Calculated properties

- Zr3Pt/a-ZrO2 interface: r2SCAN meta-GGA (remark: a learned potential made the glass; this method failed a lab check: effective work function on HfO₂) gate electrode EWF 3.66 eV
- Au3Re/a-SiO2 interface: r2SCAN meta-GGA (remark: a learned potential made the glass) gate electrode EWF 4.685 eV, workfunction of the detached gate metal 4.920 eV, unrelaxed work of separation 0.129 J/m²
- crystalline Nb3TaC4/a-HfO2 interface, with 7 O/nm² at the interface: r2SCAN meta-GGA (remark: a learned potential made the glass; this method failed its lab check) gate electrode EWF 4.063 eV
- MnMo on amorphous SiO2: r2SCAN meta-GGA (remark: a learned potential made the glass) gate electrode EWF 4.18 eV, workfunction of the detached gate metal 3.94 eV, unrelaxed work of separation 2.01 J/m²